ZnSe (P6422); Stillinger-Weber (force field); unit cell volume (Z = 3): 129.8 Å³
LaCoIn2 intermetallic (Cmcm); DFT (PBE); unit-cell volume (Z = 8): 750.7 Å³
GeTi2O6 (C222); MACE-MPA-0 (machine-learned potential); unit-cell volume (18 atoms): 345.2 Å³; volume per atom: 19.18 Å³
mercury tin sulfide (HgSnS2) (R-3m); HSE06 hybrid DFT; unit cell volume (hexagonal axes): 540.8 Å³; number of formula units Z: 6
Sc3PTe (P2_1/m); r2SCAN meta-GGA; unit cell volume (Z = 2): 218.1 Å³
calcium copper oxide (CaCu4O3) (Pmma); r2SCAN meta-GGA; unit cell volume (Z = 10): 940.8 Å³; volume per atom: 11.76 Å³
HfMoCN (P3m1); MACE-MPA-0 (machine-learned potential); cell volume V: 92.66 Å³; number of formula units Z: 2; volume per atom: 11.58 Å³
SiP (C2/m); rev-vdW-DF2; unit cell volume: 485.4 Å³; number of formula units Z: 12
Pd3Bi (P4/mmm); r2SCAN meta-GGA; unit cell volume (Z = 3): 207.4 Å³
Ag12In3Sn (Im-3m); DFT (PBEsol); volume of the unit cell (32 atoms): 570.9 Å³
CaZr2N3 (C2/m); r2SCAN meta-GGA; unit cell volume (Z = 4): 304.6 Å³
NaCaScBr6 (P312); r2SCAN+rVV10; cell volume (9 atoms): 272.9 Å³
vanadium oxide (V2O5) (I4/mmm); SevenNet-0 (machine-learned potential); volume of the unit cell (14 atoms): 223.8 Å³; volume per atom: 15.99 Å³
CoNi2CuSn4 intermetallic (P3m1); PET-OMat-S (machine-learned potential); volume of the conventional unit cell (8 atoms): 142.3 Å³
tantalum nitride (TaN) (P6_3/mmc); DFT (PBEsol); cell volume V (4 atoms): 42.24 Å³
platinum silicide (PtSi) (P6_3/mmc); r2SCAN meta-GGA; volume of the unit cell: 63.36 Å³; number of atoms in the cell: 4; volume per atom: 15.84 Å³
calcium niobium selenide (CaNb2Se4) (Pbcm); r2SCAN+rVV10; cell volume V (Z = 4): 630.6 Å³
ferroelectric NaNO2; DFT (PBEsol); volume of the conventional unit cell: 106.1 Å³; number of atoms in the cell: 8; volume per atom: 13.26 Å³
Zr2TiTe6 (C2/m); rev-vdW-DF2; cell volume (18 atoms): 517.6 Å³
strontium europium rhodium boride (Sr3Eu2Rh14B10) (Fmmm); PBE+U; unit cell volume (116 atoms): 1617 Å³; volume per atom: 13.94 Å³
scandium tungsten oxide (Sc6WO12) (R-3); DFT-LDA; volume of the conventional unit cell (hexagonal axes, 57 atoms): 621.0 Å³; volume per atom: 10.90 Å³
HfTiN2 (P-6m2); DFT (PBE); unit cell volume: 42.76 Å³; number of formula units Z: 1
Ca2CuF8 (C2/m); r2SCAN meta-GGA; volume of the conventional unit cell (Z = 2): 282.9 Å³
Ni14CuZn intermetallic (Amm2); r2SCAN meta-GGA; unit cell volume: 342.4 Å³; number of formula units Z: 2